According to r2SCAN+rVV10, the ML tin selenide/vanadium nitride (100) interface has a rigid work of separation of 0.623 J m⁻², an interlayer distance of 2.98 Å, a contact work function of 3.81 eV and a change in vacuum level upon adsorption of the 2D material of 0.0484 eV.

According to r2SCAN+rVV10, the ML indium monoselenide/Ta$_2$Se interface has a rigid work of separation of 0.327 J m⁻², an interlayer distance of 3.15 Å, a contact work function of 3.81 eV and a change in vacuum level upon adsorption of the 2D material of 0.350 eV.